Within r²SCAN+rVV10 with HSE06 band edges, P-4m2 Ga2AsP(100) [zincblende (110)] on I-42d CuGaS2(101) is found to have a VBO (Ga₂AsP relative to CuGaS₂) of 0.42 eV and a CBO (Ga₂AsP relative to CuGaS₂) of 0.00 eV.
Within r²SCAN+rVV10 with HSE06 band edges, the HfSiO₄ (101)/MgO₂H₂ (0001) heterointerface is found to have a VBO (HfSiO₄ relative to MgO₂H₂) of 1.12 eV and a CBO (HfSiO₄ relative to MgO₂H₂) of 1.86 eV.
Within r²SCAN+rVV10 with HSE06 band edges, the LaTaO₄ (001)/La₃TaO₇ (001) heterointerface is found to have a VBO (LaTaO₄ relative to La₃TaO₇) of -0.558 eV and a CBO (LaTaO₄ relative to La₃TaO₇) of -0.487 eV.
the GaS (0001)/cubic ZrO₂ (111) heterointerface was studied in r²SCAN+rVV10 with HSE06 band edges, where its VBO (GaS relative to ZrO₂) equals 1.13 eV and its CBO (GaS relative to ZrO₂) equals -1.59 eV.
Experimentally, the interface of Ge with Al2O3 has a conduction band offset of 2.1 eV (Al2O3's edge is the higher, film, ALD oxide, threshold extrapolated to zero field, Ge gap subtracted, internal photoemission). the rhombohedral Al₂O₃ (0001)/Ge (111) heterointerface was studied in r²SCAN+rVV10 with HSE06 band edges, where its VBO (Al₂O₃ relative to Ge) equals -3.42 eV and its CBO (Al₂O₃ relative to Ge) equals 4.10 eV.
the cubic GaN (110)/TlSbTe₂ (101̄4) heterointerface was studied in r²SCAN+rVV10 with HSE06 band edges, where its VBO (GaN relative to TlSbTe₂) equals -1.73 eV.
P-4m2 AlGaAs2(100) [zincblende (110)] on R-3m RbLuS2(10-14) was studied in r²SCAN+rVV10 with HSE06 band edges, where its VBO (AlGaAs₂ relative to RbLuS₂) equals 1.17 eV and its CBO (AlGaAs₂ relative to RbLuS₂) equals -0.31 eV.
Within r²SCAN+rVV10 with HSE06 band edges, the InSe (0001) (P6̄m2)/RbTmS₂ (0001) heterointerface (remark: 4f levels left out) is found to have a VBO (InSe relative to RbTmS₂) of -1.23 eV and a CBO (InSe relative to RbTmS₂) of -3.31 eV.